Computed values

Crystal	Symmetry	Method	Result
MgPbLi2O4	I-4m2, #119	DFT-r2SCAN	electron density of states mass 0.53 m_e; effective density of conduction states at 300 K 9.6e+18 per cm³; hole mass 2.2 m_e; hole density of states mass 4.6 m_e; effective density of valence states at 300 K 2.4e+20 per cm³; distance to the next valence band 0.01 eV
VBeNaO4	I-4, #82	DFT-r2SCAN	electron density of states mass 6.8 m_e; effective density of conduction states at 300 K 4.5e+20 per cm³; distance to the next conduction band 0.01 eV; hole mass 8.8 m_e; hole density of states mass 16 m_e; effective density of valence states at 300 K 1.7e+21 per cm³
BiCuO2	Immm	DFT-r2SCAN	electron density of states mass 0.63 m_e; effective density of conduction states at 300 K 1.3e+19 per cm³; distance to the next conduction band 1.77 eV; hole mass 1.5 m_e; hole density of states mass 3.4 m_e; effective density of valence states at 300 K 1.6e+20 per cm³
CsRbPdI4	Pmmm	r2SCAN+rVV10	electron density of states mass 1.1 m_e; effective density of conduction states at 300 K 3.1e+19 per cm³; distance to the next conduction band 3.72 eV; hole mass 1.0 m_e; hole density of states mass 1.4 m_e; effective density of valence states at 300 K 4.3e+19 per cm³
CrSiF6·4H2O	P21/c	r2SCAN+U+rVV10	electron density of states mass 20 m_e; effective density of conduction states at 300 K 2.3e+21 per cm³; distance to the next conduction band of its spin 0.00 eV; distance to the conduction bottom of the other spin 0.44 eV; hole density of states mass 18 m_e; effective density of valence states at 300 K 1.9e+21 per cm³
PtRb2Sb2	Cmcm, #63	r2SCAN+rVV10	electron density of states mass 1.9 m_e; effective density of conduction states at 300 K 6.4e+19 per cm³; distance to the next conduction band 0.00 eV; hole mass 2.5 m_e; hole density of states mass 9.6 m_e; effective density of valence states at 300 K 7.5e+20 per cm³
Na3NpO4(OH)2·6H2O	C2/c	r2SCAN+rVV10	electron density of states mass 41 m_e; effective density of conduction states at 300 K 6.5e+21 per cm³; distance to the next conduction band 0.00 eV; hole mass 25 m_e; hole mass within layers 21 m_e; hole density of states mass 16 m_e
KCsGeSe3	C2/m, #12	r2SCAN+rVV10	electron density of states mass 1.0 m_e; effective density of conduction states at 300 K 2.7e+19 per cm³; distance to the next conduction band 0.76 eV; hole mass 2.4 m_e; hole density of states mass 4.4 m_e; effective density of valence states at 300 K 2.3e+20 per cm³
KAuI4O12	P1, #1	DFT-r2SCAN	electron density of states mass 9.7 m_e; effective density of conduction states at 300 K 7.6e+20 per cm³; distance to the next conduction band 1.20 eV; hole mass 7.0 m_e; hole density of states mass 9.2 m_e; effective density of valence states at 300 K 7e+20 per cm³
YUSi2O8	I-4m2	r2SCAN+U	electron density of states mass 18 m_e; effective density of conduction states at 300 K 2e+21 per cm³; distance to the next conduction band of its spin 0.16 eV; hole mass 33 m_e; hole density of states mass 16 m_e; effective density of valence states at 300 K 1.7e+21 per cm³
FeBa2As2O6	C2/m, #12	r2SCAN+U	electron density of states mass 2.2 m_e; effective density of conduction states at 300 K 8.1e+19 per cm³; distance to the next conduction band of its spin 0.00 eV; distance to the conduction bottom of the other spin 0.02 eV; hole mass 15 m_e; hole density of states mass 13 m_e
Cs3KTc2O8	C2/m	DFT-r2SCAN	electron density of states mass 2.1 m_e; effective density of conduction states at 300 K 7.8e+19 per cm³; distance to the next conduction band of its spin 0.03 eV; distance to the conduction bottom of the other spin 0.40 eV; hole mass 8.8 m_e; hole density of states mass 5.7 m_e
ZnCdCsCl5	C2/c, #15	r2SCAN+rVV10	electron density of states mass 0.46 m_e; effective density of conduction states at 300 K 7.9e+18 per cm³; distance to the next conduction band 1.66 eV; hole mass 4.2 m_e; hole density of states mass 8.2 m_e; effective density of valence states at 300 K 5.8e+20 per cm³
C14H12AgN3O5	P-1, #2	r2SCAN+rVV10	electron density of states mass 8.1 m_e; effective density of conduction states at 300 K 5.8e+20 per cm³; distance to the next conduction band 0.27 eV; hole mass 35 m_e; hole density of states mass 15 m_e; effective density of valence states at 300 K 1.5e+21 per cm³
BiGaMg	F-43m, #216	r2SCAN+rVV10	electron density of states mass 2.5 m_e; effective density of conduction states at 300 K 9.7e+19 per cm³; distance to the next conduction band 0.33 eV; hole mass 0.099 m_e; hole density of states mass 0.61 m_e; effective density of valence states at 300 K 1.2e+19 per cm³
C8H10N4O2	P-1, #2	r2SCAN+rVV10	electron density of states mass 7.6 m_e; effective density of conduction states at 300 K 5.3e+20 per cm³; distance to the next conduction band 0.03 eV; hole mass 3.3 m_e; hole density of states mass 6.5 m_e; effective density of valence states at 300 K 4.2e+20 per cm³
ScBa3Sb3	P21/c, #14	r2SCAN+rVV10	electron density of states mass 3.6 m_e; effective density of conduction states at 300 K 1.7e+20 per cm³; distance to the next conduction band 0.00 eV; hole mass 1.7 m_e; hole density of states mass 2.6 m_e; effective density of valence states at 300 K 1.1e+20 per cm³
Bi2Au3Rb3	R-3m, #166	r2SCAN+rVV10	electron density of states mass 0.37 m_e; effective density of conduction states at 300 K 5.6e+18 per cm³; distance to the next conduction band 0.75 eV; hole mass 0.49 m_e; hole density of states mass 2.7 m_e; effective density of valence states at 300 K 1.1e+20 per cm³
KGeH3	P21/m	DFT-r2SCAN	electron density of states mass 0.72 m_e; effective density of conduction states at 300 K 1.5e+19 per cm³; distance to the next conduction band 0.61 eV; hole mass 1.3 m_e; hole density of states mass 1.5 m_e; effective density of valence states at 300 K 4.4e+19 per cm³
K2PaSb2Se6	C2/m	r2SCAN+rVV10	electron density of states mass 1.6 m_e; effective density of conduction states at 300 K 5.1e+19 per cm³; distance to the next conduction band of its spin 0.03 eV; hole density of states mass 20 m_e; effective density of valence states at 300 K 2.2e+21 per cm³; distance to the next valence band of its spin 1.08 eV
hexagonal Li3P	P63/mmc, #194	DFT-r2SCAN	electron density of states mass 0.51 m_e; effective density of conduction states at 300 K 9e+18 per cm³; distance to the next conduction band 4.28 eV; hole mass 1.1 m_e; hole density of states mass 2.0 m_e; effective density of valence states at 300 K 7.1e+19 per cm³
MoMnN2	P63/mmc, #194	DFT-r2SCAN	electron density of states mass 0.85 m_e; effective density of conduction states at 300 K 2e+19 per cm³; distance to the next conduction band of its spin 0.01 eV; hole mass 1.3 m_e; hole density of states mass 1.2 m_e; effective density of valence states at 300 K 3.3e+19 per cm³
HoSmK2Te4	P2/m, #10	r2SCAN+rVV10	electron density of states mass 1.0 m_e; effective density of conduction states at 300 K 2.6e+19 per cm³; distance to the next conduction band 0.02 eV; hole mass 0.51 m_e; hole density of states mass 1.0 m_e; effective density of valence states at 300 K 2.5e+19 per cm³
Li2CoGaF8	Cmmm	r2SCAN+U	electron density of states mass 26 m_e; effective density of conduction states at 300 K 3.4e+21 per cm³; distance to the next conduction band of its spin 0.19 eV; hole mass 15 m_e; hole density of states mass 17 m_e; effective density of valence states at 300 K 1.8e+21 per cm³
C12H8Br2MnN4	Pnnm, #58	r2SCAN+rVV10	electron density of states mass 5.7 m_e; effective density of conduction states at 300 K 3.4e+20 per cm³; distance to the next conduction band of its spin 0.00 eV; hole mass 3.2 m_e; hole density of states mass 6.5 m_e; effective density of valence states at 300 K 4.1e+20 per cm³
C22H32CdN12O10	P-1, #2	r2SCAN+rVV10	electron density of states mass 19 m_e; effective density of conduction states at 300 K 2e+21 per cm³; distance to the next conduction band 0.59 eV; hole mass 12 m_e; hole density of states mass 7.7 m_e; effective density of valence states at 300 K 5.4e+20 per cm³
SrLa2SnO6	R3	DFT-r2SCAN	electron density of states mass 0.58 m_e; effective density of conduction states at 300 K 1.1e+19 per cm³; distance to the next conduction band 0.92 eV; hole mass 2.8 m_e; hole density of states mass 6.1 m_e; effective density of valence states at 300 K 3.8e+20 per cm³
HfAc3Rb3O8	R-3m, #166	DFT-r2SCAN	electron density of states mass 0.53 m_e; effective density of conduction states at 300 K 9.7e+18 per cm³; distance to the next conduction band 0.93 eV; hole mass 1.3 m_e; hole density of states mass 2.4 m_e; effective density of valence states at 300 K 9.6e+19 per cm³
C15H15N3O5S	P-1	r2SCAN+rVV10	electron density of states mass 14 m_e; effective density of conduction states at 300 K 1.3e+21 per cm³; distance to the next conduction band 0.01 eV; hole mass 23 m_e; hole density of states mass 12 m_e; effective density of valence states at 300 K 1e+21 per cm³
PaPtKS3	Cmcm, #63	DFT-r2SCAN	electron density of states mass 16 m_e; effective density of conduction states at 300 K 1.6e+21 per cm³; distance to the next conduction band 0.00 eV; hole mass 1.5 m_e; hole density of states mass 3.2 m_e; effective density of valence states at 300 K 1.4e+20 per cm³
NiN2O6	R-3, #148	r2SCAN+U	electron density of states mass 14 m_e; effective density of conduction states at 300 K 1.3e+21 per cm³; distance to the next conduction band of its spin 0.00 eV; distance to the conduction bottom of the other spin 0.06 eV; hole mass 4.0 m_e; hole density of states mass 2.5 m_e
PaK3Te4	Cmmm, #65	r2SCAN+rVV10	electron density of states mass 18 m_e; effective density of conduction states at 300 K 1.9e+21 per cm³; distance to the next conduction band 0.00 eV; hole mass 1.4 m_e; hole density of states mass 1.4 m_e; effective density of valence states at 300 K 4.3e+19 per cm³